barium tantalum sulfide Ba2TaS4 (No. 139) by r2SCAN+rVV10 -> unit cell volume (14 atoms) 359.8 Å³, volume per atom 25.70 Å³
In3Sb (P63/mmc) by r2SCAN+rVV10 -> unit cell volume 215.2 Å³, number of atoms in the cell 8, volume per atom 26.90 Å³
Sr2PbGe2 (Cmmm) by MACE-MPA-0 (machine-learned potential) -> unit cell volume (Z = 2) 295.7 Å³
LiMgN (Pnma) by DFT-PBEsol -> unit cell volume (Z = 4) 124.2 Å³